Mn3CuAl2Ge2 (P-4m2) / r²SCAN / cell volume V: 109.5 Å³ / number of atoms in the cell: 8 / volume per atom: 13.69 Å³
ScGaAlN3 (P3m1) / GGA-PBEsol / cell volume V (6 atoms): 57.92 Å³
K3Rh9In3Sn8 (P-6m2) / r2SCAN+rVV10 / cell volume V: 548.6 Å³ / number of atoms in the cell: 23
Ti2S (P63/mmc) / r²SCAN / cell volume V: 96.45 Å³ / number of atoms in the cell: 6
Zn7Rh2 (P-31m) / r²SCAN / cell volume V (Z = 1): 124.9 Å³
zinc blende cobalt mononitride / r²SCAN / cell volume V (8 atoms): 76.80 Å³
BaCu2GeSeS3 (P1) / r²SCAN / cell volume V: 190.4 Å³ / number of formula units Z: 1
ordered W0.5Mo0.5O3 (P4/mmm) / PET-MAD-S 1.6 (machine-learned potential) / cell volume V (8 atoms): 109.2 Å³